Calculated properties

- B2Ga2Al3As7 in #160: r²SCAN mass per unit volume 4.481 g cm⁻³, mean NN distance 2.293 Å, lattice parameter a 3.842 Å, cell parameter along the c axis 66.66 Å, average distance from the B site to its 4 nearest neighbors 2.253 Å
- Bi3(TeO6)(BO3) in #173: r²SCAN (remark: signs depend on the cell's orientation) purely electronic Pockels coefficient r33 1.22 pm/V, purely electronic Pockels coefficient r13 0.28 pm/V, purely electronic Pockels coefficient r51 0.28 pm/V, purely electronic Pockels coefficient r41 0.00 pm/V